Computed values

GFN1-xTB (tight binding) run on PtCo3Si4 [R3, no. 146] finished: cell volume (hexagonal axes, 24 atoms) = 301.6 Å³
DFT (PBE) run on purple plague (gold dialuminide) finished: unit cell volume (Z = 4) = 222.3 Å³
DFT (r2SCAN) run on Ni2H [Pbcn, no. 60] finished: unit-cell volume (Z = 4) = 92.28 Å³
rev-vdW-DF2 run on bcc copper finished: cell volume = 23.52 Å³, number of atoms in the cell = 2
DFT (r2SCAN) run on ZrAs2S6 [P42/m, no. 84] finished: volume of the unit cell = 500.8 Å³, number of formula units Z = 2, volume per atom = 27.82 Å³
r2SCAN+rVV10 run on In3BiTe2 [P-3m1, no. 164] finished: volume of the unit cell = 178.4 Å³, number of formula units Z = 1, volume per atom = 29.73 Å³
PET-OMat-S (machine-learned potential) run on TiWSiGe3 [C2, no. 5] finished: conventional cell volume = 182.9 Å³, number of formula units Z = 2
DFT (r2SCAN) run on Na2ZrS3 [C2/m] finished: unit cell volume (Z = 4) = 504.5 Å³, volume per atom = 21.02 Å³
DFT (r2SCAN) run on ZnAgPS4 [I-4, no. 82] finished: volume of the conventional unit cell = 311.5 Å³, number of formula units Z = 2
hybrid DFT (HSE06) run on Li2SiF6 [P321] finished: conventional cell volume (27 atoms) = 267.9 Å³, volume per atom = 9.922 Å³
PBEsol+U run on ZrSiO4 [P63mc] finished: volume of the conventional unit cell (Z = 2) = 280.9 Å³
AM05 run on LuZr4TiGe4 [P4/m] finished: volume of the unit cell (Z = 1) = 188.9 Å³
PET-MAD-S 1.6 (machine-learned potential) run on CdMgSe2 [P-4m2, no. 115] finished: cell volume V (4 atoms) = 110.0 Å³
DFT (PBEsol) run on vanadium(IV) oxide [Pbca, no. 61] finished: volume of the conventional unit cell = 238.8 Å³, number of formula units Z = 8, volume per atom = 9.951 Å³
PET-OMat-S (machine-learned potential) run on CuAu-ordered AlGaAs2 [P-4m2, no. 115] finished: cell volume V = 94.70 Å³, number of atoms in the cell = 4, volume per atom = 23.68 Å³
DFT (PBE) run on ZnMg3O4 [Pm-3m, no. 221] finished: unit cell volume = 78.00 Å³, number of formula units Z = 1, volume per atom = 9.750 Å³
hybrid DFT (HSE06) run on Ga2Ag3Ca [Cmmm, no. 65] finished: cell volume = 239.8 Å³, number of atoms in the cell = 12
HSE12s run on Zr2Ti2AsSb [I4mm] finished: unit-cell volume = 226.5 Å³, number of formula units Z = 2, volume per atom = 18.87 Å³
DFT (PBEsol) run on Al4GaAs5 [R3m, no. 160] finished: unit cell volume (hexagonal axes) = 684.3 Å³, number of formula units Z = 3
hybrid DFT (HSE06) run on PbB2ZrO6 [R-3, no. 148] finished: unit cell volume (hexagonal axes, Z = 3) = 374.1 Å³, volume per atom = 12.47 Å³
rev-vdW-DF2 run on α-CdSO4 [Pmn21] finished: unit cell volume (Z = 2) = 148.2 Å³
DFT (r2SCAN) run on Al2Zr5C2N [R-3m, no. 166] finished: volume of the unit cell (hexagonal axes) = 485.7 Å³, number of atoms in the cell = 30
vdW-DF3-opt2 run on Au3W2Nb [P4/mmm, no. 123] finished: conventional cell volume (6 atoms) = 99.47 Å³
DFT (r2SCAN) run on Zn2HgMgSe4 [P-4m2, no. 115] finished: unit cell volume = 201.6 Å³, number of formula units Z = 1
r2SCAN+SOC run on MgSr5 [P-6m2, no. 187] finished: cell volume (6 atoms) = 309.7 Å³
BEEF-vdW run on ZnCo3Mn2 [P-3m1, no. 164] finished: volume of the unit cell = 139.8 Å³, number of atoms in the cell = 12
GFN1-xTB (tight binding) run on Ge2Sn [I4/mmm, no. 139] finished: unit cell volume (6 atoms) = 106.6 Å³
r2SCAN+U+rVV10 run on CrFe2Br8 [Cm, no. 8] finished: volume of the unit cell (Z = 2) = 644.4 Å³, volume per atom = 29.29 Å³
DFT (r2SCAN) run on Mo3Sr8BaO18 [P1, no. 1] finished: cell volume = 865.2 Å³, number of formula units Z = 2
PET-OMat-S+D3(BJ) (machine-learned potential) run on kesterite copper zinc tin sulphide finished: unit cell volume (Z = 2) = 312.4 Å³
r2SCAN+rVV10 run on Bi2TeSeBr2 [P3m1, no. 156] finished: cell volume V = 200.0 Å³, number of formula units Z = 1
DFT (PBEsol) run on ZnNaRbO2 [C2/m, no. 12] finished: volume of the unit cell = 314.2 Å³, number of formula units Z = 4